Simulation summary

Formula; Space group; System; Method; Mean isomer shift δ with respect to metallic ruthenium [mm/s]
Sc₃ZrRu₄; R-3m; ruthenium-99 Mössbauer spectra; r²SCAN; -0.10
Ru₂Rh₃Pt; Cmcm; ruthenium-99 Mössbauer spectra; r²SCAN; -0.05